CaWO₄ (calcium tungstate) [I4₁/a, no. 88], calcium vacancy hopping, ion charge: 2, path: the easiest that leads in all three directions; r2SCAN on a learned potential's paths; migration barrier in all three directions: 2.04 eV
enargite-type copper thiophosphate, Cuᵢ diffusion, ion charge: 1, path: the easiest that leads in all three directions; r2SCAN on a learned potential's paths; migration barrier in all three directions: 0.21 eV